ScSmSi (I4/mmm, No. 139) was studied in r2SCAN meta-GGA, where its unscreened Drude plasma frequency ħω_p equals 2.24 eV, its minimum unscreened plasma energy over polarizations equals 1.55 eV, its position of the lowest plasmon resonance equals 14.14 eV, its fraction of incident sunlight absorbed by an opaque specimen equals 52 %, its luminous transmittance T_lum for a 10 nm thin film equals 29 % and its spectral width of the hyperbolic regime equals 0.00 eV.

ZnFe3 (Cmmm, No. 65) was studied in r2SCAN meta-GGA, where its unscreened Drude plasma frequency ħω_p equals 4.26 eV, its minimum unscreened plasma energy over polarizations equals 1.56 eV, its position of the lowest plasmon resonance equals 15.69 eV, its localised surface plasmon Q factor (−ε1/ε2) for 633 nm light equals 0.24, its fraction of incident sunlight absorbed by an opaque specimen equals 37 % and its luminous transmittance T_lum for a 10 nm thin film equals 22 %.

AuSr2 (Cmc21, No. 36) was studied in r2SCAN meta-GGA, where its unscreened Drude plasma frequency ħω_p equals 2.97 eV, its minimum unscreened plasma energy over polarizations equals 2.67 eV, its position of the lowest plasmon resonance equals 3.68 eV, its energy width of the transparent range above the plasmon equals 0.00 eV, its localised surface plasmon Q factor (−ε1/ε2) for 633 nm light equals 0.99 and its fraction of incident sunlight absorbed by an opaque specimen equals 37 %.